DFT results

We ran r2SCAN+rVV10 on Hf(SeO3)2 (P-3) and found that its cell volume (9 atoms) is 134.4 Å³.

We ran r2SCAN meta-GGA on NiCuTl2F6 (P4/mmm, no. 123) and found that its conventional cell volume (10 atoms) is 137.5 Å³ and its volume per atom is 13.75 Å³.

When zinc-blende ZnS is calculated with r2SCAN meta-GGA, the cell volume (Z = 4) is 156.3 Å³.

When Ti2Pb2Cs2O7 (P-3m1, no. 164) is calculated with r2SCAN meta-GGA, the cell volume V (Z = 1) is 277.2 Å³.